DFT results

1. InGa3Al3N7 (Cm, #8): PBEsol volume of the conventional unit cell 321.4 Å³, number of atoms in the cell 28
2. UPd2Al3 (P6/mmm, #191): PBEsol+D3(BJ)-ATM (remark: not the ground state) volume of the conventional unit cell 99.52 Å³, number of formula units Z 1, volume per atom 16.59 Å³
3. ordered Hf0.5Zr0.5TiAs (I4mm, #107): LDA cell volume (12 atoms) 199.9 Å³
4. HfSn2S6 (C2/m): PBE+D3(BJ) unit-cell volume (Z = 2) 403.4 Å³, volume per atom 22.41 Å³
5. WSn2 (Fddd): r²SCAN unit cell volume 1002 Å³, number of formula units Z 16, volume per atom 20.88 Å³
6. IrPdGe (P4/nmm, #129): r²SCAN unit cell volume (6 atoms) 94.77 Å³
7. defect chalcopyrite magnesium gallium selenide: PBE cell volume V (Z = 2) 370.2 Å³, volume per atom 26.44 Å³
8. CaYAu2Sn2 (P-3m1, #164): rev-vdW-DF2 unit-cell volume 146.9 Å³, number of formula units Z 1
9. NbZrTi2O8 (I-4m2, #119): PBEsol conventional cell volume (Z = 2) 285.2 Å³, volume per atom 11.88 Å³
10. La2CoSnO6 (Fm-3m): CHGNet 0.3.0 (machine-learned potential) cell volume 523.0 Å³, number of atoms in the cell 40
11. Pd6Ge2Si (P-6, #174): PET-OMat-S (machine-learned potential) unit cell volume (Z = 1) 136.4 Å³, volume per atom 15.15 Å³
12. Ca3AlSbO7 (I4mm, #107): HSE06 cell volume V (24 atoms) 291.6 Å³
13. CaYPt2 (P4/mmm, #123): r²SCAN conventional cell volume (4 atoms) 84.56 Å³
14. LaCd2Zn2 (I4/mmm): r²SCAN cell volume V 222.5 Å³, number of formula units Z 2
15. MnCr2SnSe6 (R3, #146): PBEsol unit cell volume (hexagonal axes, 30 atoms) 625.1 Å³
16. SrLaMgSbO6 (P21): HSE06 unit cell volume 252.8 Å³, number of atoms in the cell 20
17. ZrSSe (P3m1, #156): rev-vdW-DF2 unit cell volume 71.61 Å³, number of formula units Z 1, volume per atom 23.87 Å³
18. ordered In0.5Ga0.25Al0.25P (P3m1, #156): PBEsol unit cell volume 182.1 Å³, number of atoms in the cell 8
19. Ge3SSeTe (Cm, #8): PET-OMAD-S (machine-learned potential) conventional cell volume (12 atoms) 277.5 Å³
20. SrCoSb2S5 (P2_1/c, #14): r²SCAN unit cell volume (72 atoms) 1863 Å³
21. MgCdZn2Se4 (Pm, #6): PBE+SOC volume of the unit cell 211.1 Å³, number of formula units Z 1
22. MgZn7Te8O32 (C2, #5): r2SCANh unit cell volume 1059 Å³, number of formula units Z 2
23. tetragonal PTO (P4mm, #99): PBEsol cell volume (Z = 1) 62.89 Å³, volume per atom 12.58 Å³
24. Ni5Al3 (Im-3m, #229): PBEsol volume of the conventional unit cell 181.1 Å³, number of atoms in the cell 16